Computed values

r2SCAN+rVV10 gives amorphous Si₀.₆₂Al₀.₃₁B₀.₀₇O₁.₈₁ (remark: a learned potential made the glass) a phonon heat capacity C_v(500 K) in the harmonic approximation of 0.994 J/(g K) and a phonon heat capacity C_v(600 K) in the harmonic approximation of 1.06 J/(g K).

r2SCAN+rVV10 gives amorphous Al₀.₃₉B₀.₃₂Si₀.₂₉OxNy (N/(N+O) = 0.49) (remark: a learned potential made the glass) a phonon heat capacity C_v(100 K) in the harmonic approximation of 0.211 J/(g K), a phonon heat capacity C_v(150 K) in the harmonic approximation of 0.377 J/(g K), a phonon heat capacity C_v(200 K) in the harmonic approximation of 0.529 J/(g K), a phonon heat capacity C_v(250 K) in the harmonic approximation of 0.662 J/(g K), a phonon heat capacity C_v(300 K) in the harmonic approximation of 0.773 J/(g K) and a phonon heat capacity C_v(400 K) in the harmonic approximation of 0.942 J/(g K).

r2SCAN+rVV10 predicts that amorphous Ge₂₉S₇₁ (remark: a learned potential made the glass) has a phonon heat capacity C_v(100 K) in the harmonic approximation of 0.282 J/(g K), a phonon heat capacity C_v(150 K) in the harmonic approximation of 0.375 J/(g K), a phonon heat capacity C_v(200 K) in the harmonic approximation of 0.435 J/(g K), a phonon heat capacity C_v(250 K) in the harmonic approximation of 0.474 J/(g K), a phonon heat capacity C_v(300 K) in the harmonic approximation of 0.499 J/(g K) and a phonon heat capacity C_v(400 K) in the harmonic approximation of 0.527 J/(g K).

r2SCAN+rVV10 gives amorphous As₁₇Ge₅₀Se₂₄Te₉ (remark: a learned potential made the glass) a phonon heat capacity C_v(100 K) in the harmonic approximation of 0.216 J/(g K), a phonon heat capacity C_v(150 K) in the harmonic approximation of 0.260 J/(g K), a phonon heat capacity C_v(200 K) in the harmonic approximation of 0.281 J/(g K), a phonon heat capacity C_v(250 K) in the harmonic approximation of 0.292 J/(g K), a phonon heat capacity C_v(300 K) in the harmonic approximation of 0.298 J/(g K) and a phonon heat capacity C_v(400 K) in the harmonic approximation of 0.305 J/(g K).